1. rhombohedral tantalum molybdenum nitride (TaMoN) in R3m: GGA-PBEsol softest optical mode frequency at q = 0 (negative if unstable) 109.7 1/cm, 300 K lattice-scattering resistivity in the basal plane 33.08 uOhm cm, 300 K lattice-scattering resistivity along c 32.23 uOhm cm, e-ph coupling constant 0.712, mean free path l_e of conduction electrons at 300 K 3.021 nm
2. YScAl2N4 in P4mm: GGA-PBEsol softest optical mode frequency at q = 0 (negative if unstable) -196.7 1/cm
3. Ra3Au2O4Br2 in I4/mmm: rev-vdW-DF2 enthalpy of formation -1.69 eV/atom
4. LaZn2As2 in P-3m1: r²SCAN enthalpy of formation -0.81 eV/atom
5. rock salt HfN in Fm-3m: rev-vdW-DF2 (remark: without LO-TO splitting) highest-frequency Γ mode without LO–TO splitting 502 1/cm
6. rhombohedral Bi2 C1 Ti2 in R-3m: LDA enthalpy of formation -0.54 eV/atom
7. GeSiC2 in R3m, +1.6% biaxial strain in the (0001) plane: GGA-PBEsol longitudinal sound speed in the polycrystalline material 8.995 km s⁻¹, v_t (polycrystal) 5.739 km s⁻¹, elastic Debye temperature θ_D 822.7 K
8. rock salt KF, biaxial ε_∥ = -1.5%, (001) plane: GGA-PBEsol softest optical mode frequency at q = 0 (negative if unstable) 170.1 1/cm
9. GaBP2 in P3m1, +1% biaxial strain in the (0001) plane: MS2 volume per atom 16.2 A^3/atom
10. rhombohedral intermetallic Nb2Co4InGa in R-3m: r²SCAN energy difference ΔE = E(AFM) − E(FM) with both states in the same structure 107.3 meV per magnetic atom, change in the magnetic energy difference (antiparallel minus parallel) per 1% volume increase -3.48 meV per magnetic atom, (V_↑↑ − V_↑↓)/V_↑↓ -1.06 %, FM/AFM ratio of local magnetic moment magnitudes 0.91
11. cubic intermetallic ZrBe in Pm-3m: r²SCAN net magnetization 0.00 μB per atom
12. antifluorite Li2S: GGA-PBEsol softest optical mode frequency at q = 0 (negative if unstable) 335.0 1/cm, lattice thermal conductivity at 300 K, averaged over x, y and z 13.28 W m⁻¹ K⁻¹, average κ_L at 300 K (isotopically pure) 13.86 W m⁻¹ K⁻¹